{"compound": "BaV2O6", "space_group": "C2/m, #12", "method": "r2SCAN", "nearest-neighbour bond length d(V–O) [Å]": 1.66, "nearest-neighbour bond length d(Ba–O) [Å]": 2.58}
{"compound": "Sr2NiRhGa4", "space_group": "Amm2", "method": "r2SCAN", "nearest-neighbour bond length d(Ni–Ga) [Å]": 2.44, "nearest-neighbour bond length d(Rh–Ga) [Å]": 2.54, "nearest-neighbour bond length d(Sr–Ni) [Å]": 3.00, "nearest-neighbour bond length d(Sr–Rh) [Å]": 3.02}
{"compound": "Ba3SnS5", "space_group": "I4/mcm", "method": "r2SCAN+rVV10", "nearest-neighbour bond length d(Sn–S) [Å]": 2.36, "nearest-neighbour bond length d(Ba–S) [Å]": 3.05}
{"compound": "Zn3In2F8", "space_group": "C2/m, #12", "method": "r2SCAN+rVV10", "nearest-neighbour bond length d(Zn–F) [Å]": 2.01, "nearest-neighbour bond length d(In–F) [Å]": 2.36}